{"compound": "LaBiTe", "space_group": "P4/nmm", "system": "(001) facet", "method": "r²SCAN", "remark": "on (001), O next to La, H to Te", "dissociative adsorption barrier of gas-phase H2O (r2SCAN) [eV]": 0.61, "r²SCAN barrier height ΔE‡ for dissociating adsorbed H2O [eV]": 1.40, "energy of the H2O dissociation transition state with the r2SCAN functional [eV]": 0.614, "dissociative chemisorption energy of H2O with fragments on neighbouring sites at the r²SCAN level [eV]": 0.39}